| compound | space group | case | observed | functional | remark | result |
|---|---|---|---|---|---|---|
| orthorhombic BaMgVN3 | Cmcm | - | - | hybrid DFT (HSE06) | - | calculated band gap 0.73 eV |
| MgSc2HfO | P4/mmm | - | - | hybrid DFT (HSE06) | - | calculated band gap 0.00 eV |
| orthorhombic CaLaAuTe3 | Cmcm | - | - | r2SCAN+rVV10 | - | energy above hull 86 meV/atom; cohesive energy 4.34 eV/atom; density 6.82 g/cm³; formation energy with spin-orbit coupling -1.369 eV/atom |
| tetragonal Pt9In2Ga | P4/mmm | - | - | DFT (r2SCAN) | metallic, and in good metals electrons carry most of the heat | bulk over shear modulus 3.22; longitudinal sound speed 4.20 km/s; transverse sound speed 1.97 km/s; mean sound speed 2.22 km/s; Debye temperature 263 K; minimum lattice thermal conductivity 0.72 W/(m K) |
| CoNiSi4 | P4/mmm | - | - | DFT (r2SCAN) | - | wavelength (dip in reflectance) 720 nm; reflectance (dip in reflectance) 26 % |
| tetragonal LaRh2Si2N(1 0 0) | I4/mmm | 6.0-Å-thick slab | - | WC | doubtful: it includes the strain energy of another functional's geometry | surface energy 2.03 J/m² |
| HgCd3Se2Te2 | R3m | on the lattice of HgZn3Se2Te2 | - | AK13 | - | calculated band gap 1.26 eV |
| Ba4La2Cu6O13 | Fmmm | - | - | r2SCAN+U | - | energy above hull 0.0 meV/atom; density 6.39 g/cm³ |
| tetragonal Sc4Zr2Al2ON | I4/mmm | using the Sc4Zr2In2ON cell parameters | - | DFT (PBEsol) | - | lowest optical phonon at the zone centre (negative if imaginary) 83.15 cm⁻¹ |
| hexagonal Sc4InSnC2 | P-6m2 | - | - | DFT (r2SCAN) | - | states at the Fermi level per eV per atom of its element (Sc 3d) 0.20; states at the Fermi level per eV per atom of its element (In 5s) 0.053; states at the Fermi level per eV per atom of its element (In 5p) 0.25; states at the Fermi level per eV per atom of its element (Sn 5s) 0.029; states at the Fermi level per eV per atom of its element (Sn 5p) 0.25; states at the Fermi level per eV per atom of its element (C 2p) 0.012 |
| defect stannite ZnGa2Se4 | - | - | - | DFT (r2SCAN) | - | elastic constant (C11) 71.3 GPa; elastic constant (C12) 43.4 GPa; elastic constant (C13) 30.5 GPa; elastic constant (C33) 67.3 GPa; elastic constant (C44) 33.9 GPa; elastic constant (C66) 47.8 GPa |
| Rb2KAu3Bi2 | R-3m | at 3 GPa | - | HSE12s | - | lowest optical phonon at the zone centre (negative if imaginary) 36.07 cm⁻¹ |
| Remeika phase La3Rh4Sn13(1 1 1) | - | terminated by 3 Sn, with La3Rh4 beneath | - | DFT (r2SCAN) | - | work function 3.82 eV |
| Mn2FeNbO6 | R3 | at 600 K | - | r2SCAN+U | - | lattice thermal conductivity 2.8 W/(m K); isotopically pure lattice thermal conductivity 2.8 W/(m K); lattice thermal conductivity in 100 nm grains 2.4 W/(m K); lattice thermal diffusivity 0.80 mm²/s; isochoric heat capacity 3.48 MJ/(m³ K); heat capacity weighted anharmonic linewidth percent of frequency 6.9 |
| hexagonal Sc2(HPO3)3 | P63/m | - | - | DFT (r2SCAN) | - | elastic constant (C11) 22.2 GPa; elastic constant (C12) 11.0 GPa; elastic constant (C13) 9.6 GPa; elastic constant (C33) 105 GPa; elastic constant (C44) 23.2 GPa |
| rhombohedral Pd12Cu6Au | R-3 | - | - | DFT (r2SCAN) | - | calculated band gap with spin-orbit coupling 0.00 eV |
| RbCo2Se2 | I4/mmm | - | - | PBEsol+DMFT | - | largest lasting moment of a d shell in the paramagnet 0.646 μB; largest instantaneous moment of a d shell 1.581 μB; mass enhancement of the quasiparticles 1.878 |
| Ba3GeO4 | Pmn21 | - | - | DFT (r2SCAN) | - | refractive indices for light polarised (along a) 2.140; refractive indices for light polarised (along b) 1.985; refractive indices for light polarised (along c) 1.986 |
| hexagonal CdSe(0001)A with a trigonal Se(10-10) overlayer | - | - | - | r2SCAN+rVV10 with HSE06 band edges | - | valence offset (film less substrate) -0.06 eV; conduction offset (film less substrate) 0.06 eV |
| Sr2LaPd | Cmcm | - | - | DFT (r2SCAN) | - | magnetisation 0.048 T; spin polarisation at Fermi level 11 % |
| monoclinic Li2Nb4O11 | C2/m | holes | - | HSE06 + SOC | The holes are so heavy that they may hop rather than move in bands, which the calculation assumes | Seebeck coefficient at 600 K (doping 1e+18 per cm³) 770 μV/K; Seebeck coefficient at 600 K (doping 1e+19 per cm³) 572 μV/K; Seebeck coefficient at 600 K (doping 1e+20 per cm³) 373 μV/K; Seebeck coefficient at 600 K (doping 1e+21 per cm³) 168 μV/K |
| hexagonal Ba3Fe2TeO9 | P63mc | 300 K | - | r2SCAN+U | - | lattice thermal conductivity (a) 2.6 W/(m K); lattice thermal conductivity (b) 2.6 W/(m K); lattice thermal conductivity (c) 2.6 W/(m K) |
| orthorhombic HfTi2V6Mn3 | Immm | - | - | PET-OMat-S (machine-learned potential) | - | energy of formation -0.14 eV per atom |
| K6FeS4 | P63mc | - | - | r2SCAN+rVV10 | - | volume 28.3 Å³ per atom |
| Ba3P2Se8 | P-3m1 | - | - | r2SCAN and r2SCAN+rVV10 | has imaginary modes | electronic permittivity 5.90; refractive index 2.43; birefringence 0.029; reflectance below the gap 0.174; electronic polarisability 55.7 Å³ per formula unit; highest polar longitudinal frequency 496 cm-1 |
| orthorhombic KCeMnTe3 | Cmcm | - | - | r2SCAN+rVV10 shifted to the HSE06 gap | - | refractive index at 589 nm (along a) 2.58; refractive index at 589 nm (along b) 2.38; refractive index at 589 nm (along c) 2.58 |
| V4S2Te3Se3 | Pm | - | - | hybrid DFT (HSE06) | - | net moment 0.33 μB per atom |
| cubic CrGa | Fd-3m | - | - | hybrid DFT (HSE06) | - | net moment 0.00 μB per atom |
| trigonal Zn4Ga2Al3 | P3m1 | - | - | DFT (r2SCAN) | - | colour CIELAB (L*) 97; colour CIELAB (a*) 0.00; colour CIELAB (b*) 0.00; colour CIELAB (C*) 0.00 |
| CaNiIn | Pnma | - | - | DFT (r2SCAN) | - | resistivity times mean free path along worst axis 27.9 ×10⁻¹⁶ Ω m² |
| monoclinic Cs2GaH3P4O14 | P21/c | - | - | DFT (r2SCAN) | - | electron mass (at 2° from the normal to the bc plane) 0.47 m_e; electron mass (along b) 0.53 m_e; electron mass (at 2° from c) 0.55 m_e |
| monoclinic SiO2 | C2/c | - | SiO2 (quartz, P3121): band gap 9.0 eV (approximate) | DFT (r2SCAN) | - | calculated band gap 6.40 eV |